Simulation summary

DFT (PBEsol) predicts that Ga5As4Sb (I-4) has a computed min. direct gap of 0.289 eV.
DFT (r2SCAN) predicts that La2V2N5 (C2/m) has a V–N nearest-neighbor distance of 1.72 angstrom and a La–N nearest-neighbor distance of 2.48 angstrom.
DFT (r2SCAN) predicts that Nb$_{2}$Ta$_{3}$Ti (No. 65) has an atomic volume of 17.9 Å^3/atom.
r2SCAN+U+rVV10 gives NiZnRbCl$_{6}$ (No. 5) an energy offset ΔE to the next same-spin valence band of 0.04 eV.